Computed values

When K3TaO4 (Pnma) is calculated with r²SCAN+rVV10, the unit-cell volume is 559.0 Å³ and the number of formula units Z is 4.
When CuHgAlTe3 (Cm) is calculated with r2SCAN, the unit-cell volume (Z = 2) is 358.2 Å³.
We ran PBEsol on K2NiH4 (I4/mmm) and found that its unit-cell volume (Z = 2) is 235.9 Å³.
When Li2SnN2 (P-3m1) is calculated with r2SCAN, the unit-cell volume is 50.01 Å³, the number of atoms in the cell is 5 and the volume per atom is 10.00 Å³.
We ran r²SCAN+rVV10 on PbIn2O5 (Cmcm) and found that its unit-cell volume (Z = 4) is 475.5 Å³ and its volume per atom is 14.86 Å³.
When NbSeS (P-6m2) is calculated with GFN1-xTB (tight binding), the unit-cell volume (12 atoms) is 203.8 Å³ and the volume per atom is 16.98 Å³.
We ran PET-OMat-S (machine-learned potential) on Sn3Ge3C4 (R3m) and found that its unit-cell volume (hexagonal axes) is 530.8 Å³ and its number of atoms in the cell is 30.
When ScGaN2 (C2/m) is calculated with PBE, the unit-cell volume (16 atoms) is 172.0 Å³.
We ran PBEsol on Na2CN2 (C2/m) and found that its unit-cell volume is 128.5 Å³, its number of atoms in the cell is 10 and its volume per atom is 12.85 Å³.
When Pt3PdNi4 (P4mm) is calculated with r2SCAN, the unit-cell volume is 104.3 Å³ and the number of formula units Z is 1.
We ran MS0 on Ba2Pt2Au2BiAsSb2 (Pm) and found that its unit-cell volume is 244.5 Å³ and its number of atoms in the cell is 10.
We ran PBEsol on marcasite-type RuTe2 (Pnnm) and found that its unit-cell volume (Z = 2) is 135.0 Å³ and its volume per atom is 22.50 Å³.
When SnSi2Ge3 (C222_1) is calculated with rVV10, the unit-cell volume (24 atoms) is 600.3 Å³.
We ran r2SCAN on CrS (P4_2/mmc) and found that its unit-cell volume is 80.68 Å³ and its number of atoms in the cell is 4.
We ran r2SCAN on L10 NiFe (P4/mmm) and found that its unit-cell volume is 22.32 Å³, its number of formula units Z is 1 and its volume per atom is 11.16 Å³.
We ran HSE06 on NaBaNb2O6 (P4/mmm) and found that its unit-cell volume (Z = 1) is 129.1 Å³.
When HfSi7C8 (P3m1) is calculated with SevenNet-l3i5 (machine-learned potential), the unit-cell volume (Z = 1) is 178.7 Å³.
We ran HSE12s on Ca4Ir4Si3Ge (R3) and found that its unit-cell volume (hexagonal axes, 36 atoms) is 768.0 Å³ and its volume per atom is 21.33 Å³.
When TiGe7O16 (Fmmm) is calculated with HSE06, the unit-cell volume is 903.4 Å³, the number of formula units Z is 4 and the volume per atom is 9.410 Å³.
We ran HISS on FeCu7 (Fm-3m) (remark: not the ground state) and found that its unit-cell volume is 390.6 Å³ and its number of atoms in the cell is 32.
When Co4ZnGaN2 (P-6m2) is calculated with r2SCAN, the unit-cell volume is 80.31 Å³, the number of atoms in the cell is 8 and the volume per atom is 10.04 Å³.
When Cs2HfCl6 (Fm-3m) is calculated with MACE-MPA-0 (machine-learned potential), the unit-cell volume is 1256 Å³ and the number of atoms in the cell is 36.
When Ga2Al2P3Sb (P3m1) is calculated with r²SCAN+SOC, the unit-cell volume is 179.0 Å³, the number of atoms in the cell is 8 and the volume per atom is 22.38 Å³.
When ScAg2Mg (Fm-3m) is calculated with PBE, the unit-cell volume is 309.4 Å³ and the number of atoms in the cell is 16.